{"formula": "Cu2MgSiTeSe3", "sg": "Cm", "case": "self-trapped electron", "xc": "r2SCAN meta-GGA", "remark": "no self-trapped carrier was found", "polaron self-trapping energy [eV]": 0.00}
{"formula": "Mg6GeO8", "sg": "Fm-3m", "case": "self-trapped hole", "xc": "r2SCAN meta-GGA", "polaron self-trapping energy [eV]": 0.73, "level energy relative to the VBM (E − E_VBM) [eV]": 2.27, "strain energy of the distorted lattice [eV]": 1.54}
{"formula": "LiHo3Ge2O8F2", "sg": "C2/c", "case": "self-trapped hole", "xc": "r2SCAN meta-GGA", "polaron self-trapping energy [eV]": 0.96, "level energy relative to the VBM (E − E_VBM) [eV]": 2.78, "strain energy of the distorted lattice [eV]": 1.82}
{"formula": "Cd4TeSe3", "sg": "R3m", "case": "self-trapped electron", "xc": "r2SCAN+rVV10", "remark": "no self-trapped carrier was found", "polaron self-trapping energy [eV]": 0.00}
{"formula": "double perovskite La2ZnTiO6", "case": "self-trapped electron", "xc": "r2SCAN meta-GGA", "polaron self-trapping energy [eV]": 0.64, "trap level below the conduction band edge [eV]": 1.51, "strain energy of the distorted lattice [eV]": 0.87, "activation energy for hopping [eV]": 0.28}
{"formula": "perovskite BaZrS3", "sg": "Pnma", "case": "self-trapped hole", "xc": "r2SCAN+rVV10", "polaron self-trapping energy [eV]": 0.04}
{"formula": "Cu6Zn3Sn3Se4S8", "sg": "Cm", "case": "self-trapped hole", "xc": "r2SCAN meta-GGA", "remark": "no self-trapped carrier was found", "polaron self-trapping energy [eV]": 0.00}
{"formula": "Ba3(AsO4)2", "sg": "R-3m", "case": "self-trapped electron", "xc": "r2SCAN meta-GGA", "polaron self-trapping energy [eV]": 0.97, "trap level below the conduction band edge [eV]": 3.49, "strain energy of the distorted lattice [eV]": 2.52, "activation energy for hopping [eV]": 0.97}
{"formula": "chernovite (YAsO4)", "case": "self-trapped electron", "xc": "r2SCAN meta-GGA", "polaron self-trapping energy [eV]": 0.84, "trap level below the conduction band edge [eV]": 3.14, "strain energy of the distorted lattice [eV]": 2.30, "activation energy for hopping [eV]": 0.72}
{"formula": "In4AsP3", "sg": "Amm2", "case": "self-trapped electron", "xc": "r2SCAN+rVV10", "remark": "no self-trapped carrier was found", "polaron self-trapping energy [eV]": 0.00}
{"formula": "InGaO3", "sg": "R-3", "case": "self-trapped hole", "xc": "r2SCAN meta-GGA", "polaron self-trapping energy [eV]": 0.46, "level energy relative to the VBM (E − E_VBM) [eV]": 1.62, "strain energy of the distorted lattice [eV]": 1.16}
{"formula": "TiSn3O8", "sg": "Immm", "case": "self-trapped hole", "xc": "r2SCAN meta-GGA", "polaron self-trapping energy [eV]": 0.26, "level energy relative to the VBM (E − E_VBM) [eV]": 1.34, "strain energy of the distorted lattice [eV]": 1.08, "activation energy for hopping [eV]": 0.26}